DFT results

Q: What does r2SCAN give for ZnBeSe2 (space group Pmc21)?
A: The maximum polar LO phonon wavenumber is 547 1/cm.

Q: What does r2SCAN give for SrPdIn3Ga (space group Cm) (-1% uniaxial strain along [010])?
A: The unit-cell edge length a is 16.96 Å, the lattice constant b is 4.499 Å, the lattice parameter c is 7.348 Å, the crystal density is 7.207 g/cm3, the mean nearest-neighbour distance is 2.819 Å and the minimum first-shell coordination distance d_min of Pd is 2.533 Å.

Q: What does r2SCAN give for Ti5Ge2Sb2 (space group Cmce)?
A: The Ti 3d PDOS per atom integrated over occupied states is 3.0, the centroid of the occupied Ti 3d PDOS (EF = 0) is -1.82 eV, the Ge 4s PDOS per atom integrated over occupied states is 1.4, the centroid of the occupied Ge 4s PDOS (EF = 0) is -9.43 eV, the Ge 4p PDOS per atom integrated over occupied states is 3.2 and the centroid of the occupied Ge 4p PDOS (EF = 0) is -3.46 eV.

Task: estimate the PET-MAD-S 1.6 (machine-learned potential) result for CsRbNa2S2 (space group P4mm).
Answer: lowest zone-centre optic mode frequency (negative when imaginary) 60.02 1/cm